First-principles data

At the PBEsol level, Rb2ZnH4 in I4/mmm shows a shear modulus (Hill average) of 13.88 GPa, a Young's modulus (Hill average) of 33.81 GPa, an elastic constant C11 of 43.52 GPa, an elastic constant C12 of 17.55 GPa and an elastic constant C13 of 9.15 GPa.
At the RPA@PBEsol level, NbMoRuIr in F-43m (remark: doubtful: it includes the strain energy of another functional's geometry) shows a formation energy of 0.06 eV per atom.
At the r2SCAN+rVV10 level, BaO(100) (Fm-3m)/Au2O3(010) (Fdd2) shows a work of separation of 1.74 J/m², a shortest distance across of 2.04 Å and an interface dipole of -3.16 eV.
According to r²SCAN, SrMg2In6 in Immm has a plasma frequency of 4.05 eV, a rms Fermi velocity of 7.34 ×10⁵ m/s, a resistivity times mean free path of 23.3 ×10⁻¹⁶ Ω m², a lowest plasma frequency of 3.02 eV, a highest plasma frequency of 5.00 eV and a resistivity times mean free path along best axis of 15.4 ×10⁻¹⁶ Ω m².
According to r2SCAN+rVV10, TiAt2Br in Amm2 has a hole mass (along a) of 0.77 m_e, a hole mass (along c) of 4.5 m_e and a hole mass (along b) of 14 m_e.
According to r²SCAN, Ba2CuRhO6 in C2/m has an electrons per atom (filled shells, O 2p) of 5.0 and a band centre from the Fermi level (filled shells, O 2p) of -2.82 eV.
According to vdW-DF3-opt2, Mo3Cr in P4/mmm (remark: doubtful) has a density of states within about 0.2 eV of the Fermi level of 0.616 states/eV per atom.
According to r²SCAN, Rb2PbCl4 in C2/m has a density of 3.806 g/cm³, a mean distance to the nearest neighbour of 3.015 Å, a lattice constant a of 13.07 Å, a lattice constant b of 4.361 Å, a lattice constant c of 8.847 Å and a β of the conventional cell of 115.9 °.